- RhAcSbO₆ in P3̄1c: r2SCAN meta-GGA saturation magnetisation μ_0M_s 0.090 T
- Np₃CdRb₂O₁₂ in P1̄: r2SCAN+U saturation magnetisation μ_0M_s 0.035 T
- TlVI4 in P-1: r2SCAN+U+rVV10 saturation magnetisation μ_0M_s 0.10 T
- RhPtMnO₆ in P3̄1c: r2SCAN meta-GGA saturation magnetisation μ_0M_s 0.13 T, spin polarization at EF -91 %
- Sc2ZrZn2 in P4/mbm: r2SCAN meta-GGA saturation magnetisation μ_0M_s 0.12 T, spin polarization at EF 39 %
- C₂₄H₂₂Mn₃N₂₈ in C2: r2SCAN+rVV10 saturation magnetisation μ_0M_s 0.068 T
- Ga₃InBa₃ in C2/m: r2SCAN meta-GGA saturation magnetisation μ_0M_s 0.020 T, spin polarization at EF -3 %
- La₁₀Si₃Sb₃ in P6̄2m: r2SCAN meta-GGA saturation magnetisation μ_0M_s 0.14 T, spin polarization at EF -26 %
- GaInZrSc in P4mm: r2SCAN meta-GGA saturation magnetisation μ_0M_s 0.084 T, spin polarization at EF 28 %
- Ga₂Zn₃Ba₂ in C2/m: r2SCAN meta-GGA saturation magnetisation μ_0M_s 0.026 T, spin polarization at EF 7 %
- TiHf₄N₄ in I4/m: r2SCAN meta-GGA saturation magnetisation μ_0M_s 0.036 T, spin polarization at EF -21 %
- NpPb₂RbBr₈ in P2/m: r2SCAN+U saturation magnetisation μ_0M_s 0.10 T